r²SCAN gives MnSc2Si2 in P4/mbm, no. 127 an energy above hull of 21 meV/atom, a cohesive energy of 4.86 eV/atom, a states at Fermi level of 0.42 per eV per atom, an unenhanced Sommerfeld coefficient of 4.95 mJ/(mol K²) and a density of 3.89 g/cm³.
r²SCAN gives In2AgMg4Ba in R-3m, no. 166 an energy above hull of 106 meV/atom, a cohesive energy of 2.29 eV/atom, a states at Fermi level of 0.30 per eV per atom, an unenhanced Sommerfeld coefficient of 5.60 mJ/(mol K²) and a density of 4.54 g/cm³.